Crystal; Space group; System; Theory; Remark; Adsorption energy E_ads of H2O on a surface metal or metalloid cation [eV]; H2O adsorption energy minus NH3 adsorption energy on a metal/metalloid cation [eV]
monoclinic K3BiCd2O6; C2/m; (131) facet; r²SCAN; with the H2O split; -1.13; -0.60